NbSeO4 [P-1, no. 2]; r2SCAN+rVV10; unit cell volume: 708.5 Å³; number of atoms in the cell: 48
Zn2SSe [R-3m, no. 166]; MACE-MPA-0 (machine-learned potential); unit-cell volume (hexagonal axes): 215.0 Å³; number of formula units Z: 3
Sr2CoPt3Si4 [P-4m2, no. 115]; r2SCAN+rVV10; cell volume V: 177.0 Å³; number of formula units Z: 1
CsRbK2ZnP2 [R3m, no. 160]; r²SCAN; cell volume (hexagonal axes, 21 atoms): 793.7 Å³
ZnP2N4 [R-3]; r²SCAN; unit cell volume (hexagonal axes): 1331 Å³; number of atoms in the cell: 126
TiPBr [P3m1, no. 156]; r2SCAN+D3(BJ); unit cell volume (3 atoms): 65.52 Å³; volume per atom: 21.84 Å³
AlTaO4 [P-4m2, no. 115]; r²SCAN; unit cell volume: 58.89 Å³; number of atoms in the cell: 6; volume per atom: 9.814 Å³
wurtzite HgTe [P63mc]; HSE03; volume of the unit cell: 142.7 Å³; number of formula units Z: 2; volume per atom: 35.66 Å³
BaCdCu2O4 [Cmmm]; HSE; cell volume: 258.2 Å³; number of atoms in the cell: 16
LuCuZnAs2 [P3m1, no. 156]; SevenNet-0 (machine-learned potential); cell volume V: 96.50 Å³; number of atoms in the cell: 5
CaMg2P2 [P-3m1, no. 164]; r²SCAN; unit-cell volume: 107.7 Å³; number of atoms in the cell: 5; volume per atom: 21.54 Å³
Cs2Zn3N2Te [P6/mmm, no. 191]; MACE-MPA-0 (machine-learned potential); unit cell volume (8 atoms): 241.2 Å³; volume per atom: 30.15 Å³
C16H15AgN4O3S [P-1, no. 2]; r2SCAN+rVV10; unit cell volume: 842.4 Å³; number of formula units Z: 2
K2TlGdO4 [R-3m, no. 166]; r²SCAN; unit cell volume (hexagonal axes, 24 atoms): 388.3 Å³
half-Heusler TiCoSb [F-43m, no. 216]; HSE06+D3; cell volume: 188.0 Å³; number of atoms in the cell: 12
Zr3VC2N2 [R3m, no. 160]; GGA-PBEsol; unit cell volume (hexagonal axes, 24 atoms): 272.1 Å³
Na3TaS4 [P-42_1c, no. 114]; r2SCAN+rVV10; volume of the conventional unit cell (16 atoms): 360.6 Å³
MgIn2O4 [I4/mmm]; SevenNet-0 (machine-learned potential); unit cell volume: 170.7 Å³; number of atoms in the cell: 14
BaCaAu2Sb2 [P-3m1, no. 164]; HSE; volume of the unit cell (6 atoms): 169.0 Å³; volume per atom: 28.17 Å³
HfZr2Pt4Bi4 [I-42m, no. 121]; GGA-PBEsol; cell volume: 530.3 Å³; number of atoms in the cell: 22
beta-MoGe2 [I4/mmm]; r²SCAN; unit cell volume (6 atoms): 90.24 Å³; volume per atom: 15.04 Å³
MnN2 [P-4m2, no. 115]; r²SCAN; unit-cell volume: 37.77 Å³; number of formula units Z: 1; volume per atom: 12.59 Å³
Ba2Mg2As2O [I4/mmm, no. 139]; GGA-PBEsol; unit cell volume: 323.1 Å³; number of atoms in the cell: 14
Ti5Be2B4 [P-4m2, no. 115]; r²SCAN; unit cell volume: 119.3 Å³; number of atoms in the cell: 11; volume per atom: 10.85 Å³
Sr2CoMnO5 [P4/mmm, no. 123]; WC; volume of the conventional unit cell (Z = 1): 108.7 Å³; volume per atom: 12.08 Å³
LiLaF4 [I4_1/a, no. 88]; r²SCAN; volume of the unit cell: 328.8 Å³; number of atoms in the cell: 24
HfTa2Si9C12 [P31m, no. 157]; GFN1-xTB (tight binding); unit-cell volume (24 atoms): 292.9 Å³
CoNiAl4 [P4/mmm, no. 123]; DFT-LDA; cell volume: 86.55 Å³; number of atoms in the cell: 6
PdGeS4 [P2/m, no. 10]; rVV10; cell volume (6 atoms): 122.1 Å³
Cd7HgSe8 [P3m1]; GGA-PBE; unit cell volume (16 atoms): 483.0 Å³
Sr3Cr2O6 [I4/mmm]; PET-OMat-S (machine-learned potential); volume of the unit cell: 313.2 Å³; number of formula units Z: 2
MgZnO2 [P3m1, no. 156]; GGA-PBE; unit cell volume: 49.11 Å³; number of formula units Z: 1